Simulation summary

- Pd6As2P in I4/mmm: r2SCAN magnetic moment 0.00 μB/formula unit
- ReF6 in I4/m: r2SCAN (remark: the magnetic order is undecided) magnetic moment 1.00 μB/formula unit
- AlVO3 in P21/m: PBEsol (remark: not the ground state) magnetic moment 2.0 μB/formula unit
- CsAu2As in R-3m: r2SCAN magnetic moment 0.00 μB/formula unit
- SnTlPm3Sr3N2 in R-3m: r²SCAN+rVV10 (remark: 4f moments left out) magnetic moment 0.00 μB/formula unit
- half-Heusler SnAuY: r2SCAN magnetic moment 0.00 μB/formula unit
- Sn2AuPd in P-3m1: r2SCAN magnetic moment 0.00 μB/formula unit
- Ge2SeS in R3m: HSE06 magnetic moment 0.00 μB/formula unit
- Dy2O2S in P-3m1: r²SCANh (remark: 4f moments left out) magnetic moment 0.00 μB/formula unit
- Nb3PdS6 in P6322: r2SCAN (remark: the magnetic order is undecided) magnetic moment 0.00 μB/formula unit
- VNbS4 in P21/c: PBEsol (remark: another spin order may be lower) magnetic moment 1.02 μB/formula unit
- TaCrEu2O6 in Fm-3m: HSE06 magnetic moment 11.0 μB/formula unit
- NbHfI5 in P-1: r²SCAN+D4 magnetic moment 0.00 μB/formula unit
- AlMn2LaMg in F222: AM05 (remark: another spin order may be lower) magnetic moment 1.92 μB/formula unit
- CaZnUO5 in I4/mmm: r2SCAN magnetic moment 0.00 μB/formula unit
- monoclinic Nb6C5 in C2/m: r2SCAN magnetic moment 0.00 μB/formula unit
- Ge2ON2 in P-62m: r2SCAN magnetic moment 0.00 μB/formula unit
- Mo5Cu4O17 in P-1: r2SCAN magnetic moment 0.00 μB/formula unit
- spinel CdFe2O4 in Fd-3m: AM05 (remark: in its own antiferromagnetic order) magnetic moment 0.00 μB/formula unit
- SnZrCa2N4 in P2/c: r²SCAN+D3 magnetic moment 0.00 μB/formula unit
- Mn4Lu2Ba2O11 in Cmmm: r2SCAN (remark: another spin order may be lower) magnetic moment 16.00 μB/formula unit
- Be15Ge16SbP32 in P-4: r2SCAN magnetic moment 0.00 μB/formula unit
- Pt4Si in Cmmm: r2SCAN magnetic moment 0.00 μB/formula unit
- SnHfO4 in Pnc2: r2SCAN magnetic moment 0.00 μB/formula unit
- CoFeCaSb2 in I-4m2: PBEsol (remark: not the ground state) magnetic moment 1.98 μB/formula unit
- CsHgBrCl2 in P3221: r²SCAN+rVV10 magnetic moment 0.00 μB/formula unit
- modderite (CoAs): r2SCAN magnetic moment 0.3 μB/formula unit
- ScCoTe in F-43m: PBEsol magnetic moment 0.00 μB/formula unit
- Sn2Cu3PdCo2 in Fmmm: PBEsol (remark: doubtful; another spin order may be lower) magnetic moment 1.01 μB/formula unit
- Ag16In8Al8PoSe31 in P1: HSEsol magnetic moment 0.00 μB/formula unit
- CuNaSe in P4/nmm: PBE magnetic moment 0.00 μB/formula unit
- CoFe7 in P4/mmm: WC magnetic moment 17.43 μB/formula unit